Simulation summary

Cr1 O6 Pt2 Ti1 (No. 6) / r2SCAN+U / volume of the unit cell: 871.2 Å³ / number of atoms in the cell: 80 / volume per atom: 10.89 Å³
As2 Ga1 Na1 Sr4 Te3 (No. 14) / r2SCAN+rVV10 / unit cell volume: 1382 Å³ / number of formula units Z: 4